Calculated properties

compound & space group & system & theory & remark & result \\
\hline
pentasodium aluminate & Pbca, orthorhombic & - & r²SCAN & - & EFG V$_{zz}$ (Al) -0.50 ×10²¹ V/m²; asymmetry parameter η of the Al EFG tensor 0.96; modulus of the aluminum nuclear quadrupole coupling e²Qq/h 1.79 MHz; highest nuclear quadrupole resonance frequency of aluminum 0.476 MHz \\
Bi$_2$IO$_4$Sm & P4/mmm, tetragonal & holes & r2SCAN+SOC & - & Seebeck coefficient α for a doping density of 1e+18/cm³ at 600 K 688 μV/K; Seebeck coefficient α for a doping density of 1e+19/cm³ at 600 K 489 μV/K; Seebeck coefficient α for a doping density of 1e+20/cm³ at 600 K 292 μV/K; Seebeck coefficient α for a doping density of 1e+21/cm³ at 600 K 112 μV/K \\
thallium(I) fluoride(010) surface & Pmmn, orthorhombic & 4.4 Å slab & WC & doubtful: it includes the strain energy of another functional's geometry & surface energy per unit area 0.18 J/m2 \\
NaSe$_2$Yb & R$\bar{3}$m, rhombohedral & - & r²SCAN & - & DOS at E$_F$ 0.75 per eV per atom \\
Ag$_2$SrTe$_2$ & P$\bar{3}$m1, trigonal & holes & r2SCAN+SOC & - & Seebeck coefficient α for a doping density of 1e+18/cm³ at 600 K 531 μV/K; Seebeck coefficient α for a doping density of 1e+19/cm³ at 600 K 340 μV/K; Seebeck coefficient α for a doping density of 1e+20/cm³ at 600 K 178 μV/K; Seebeck coefficient α for a doping density of 1e+21/cm³ at 600 K 60 μV/K \\
CrF$_6$Rb & R$\bar{3}$, rhombohedral & - & r2SCAN+U & - & calculated E$_{gap}$ 0.84 eV \\
CdNaSb & Pnma, orthorhombic & - & r2SCAN+rVV10 & - & energy above hull (E$_{hull}$) 10 meV/atom; E$_{coh}$ 2.18 eV/atom; density ρ 5.39 g/cm³; SOC-corrected formation energy -0.424 eV/atom \\
CoGaY$_2$ & Amm2, orthorhombic & - & r2SCAN+SOC & - & Co orbital moment for magnetization along the c axis 0.083 Bohr magnetons; μ$_{orb}$ of Co (spins ∥ b) 0.080 Bohr magnetons \\
TlInTiF6 & Cm & - & r2SCAN+U & - & average Tl Bader charge 0.89 e; average In Bader charge 0.97 e; average Ti Bader charge 2.56 e; average F Bader charge -0.74 e \\
F$_7$K$_2$Pu & C2/c, monoclinic & - & r2SCAN+U & - & average K Bader charge 0.91 e; average Pu Bader charge 3.02 e; average F Bader charge -0.69 e \\
Rh$_6$SbSn$_3$Sr & P$\bar{6}$m2, hexagonal & - & r²SCAN & - & perceptual lightness L* 77; CIE a* 2; b* 4; colour coordinate C* (CIELAB) 5 \\
AgMn$_3$Ni$_{12}$ & P4/mmm, tetragonal & - & r2SCAN+SOC & - & Ag orbital moment for magnetization along the c axis 0.008 Bohr magnetons; Ag orbital magnetic moment (spin quantization axis along a) 0.002 Bohr magnetons \\